Simulation summary

crystal & symmetry & theory & result \\
\hline
CaMnGe$_{2}$ & No. 11 & r2SCAN meta-GGA & unit cell volume (Z = 2) 162.5 Å³ \\
Mn & No. 229 & DFT (PBE) & unit cell volume (2 atoms) 22.02 Å³ \\
Li$_{2}$TaNbO$_{6}$ & No. 148 & DFT (PBE) & unit cell volume (hexagonal axes) 327.8 Å³; number of atoms in the cell 30 \\
TiNbNi & Ima2 & DFT (PBEsol) & unit cell volume (12 atoms) 176.7 Å³ \\
Mg$_{3}$Zn$_{2}$CdS$_{3}$Se$_{3}$ & No. 8 & PET-OMAD-S (machine-learned potential) & unit cell volume 561.0 Å³; number of atoms in the cell 24; volume per atom 23.37 Å³ \\
SnGeBi4Se8 & Cm & rev-vdW-DF2 & unit cell volume 785.2 Å³; number of atoms in the cell 28 \\
IrO2 & Pa-3 & DFT (PBEsol) & unit cell volume (12 atoms) 115.0 Å³ \\
W$_{2}$CoNiAl$_{4}$ & No. 123 & DFT (PBEsol) & unit cell volume (Z = 1) 106.6 Å³ \\